With DFT-r2SCAN, we obtain for alpha-LiAlH4 (P2_1/c, monoclinic) an elastic constant C44 of 11.6 GPa, an elastic constant C55 of 11.8 GPa, an elastic constant C66 of 9.9 GPa, an elastic constant C15 of -1.7 GPa, an elastic constant C25 of 0.2 GPa and an elastic constant C35 of -3.9 GPa.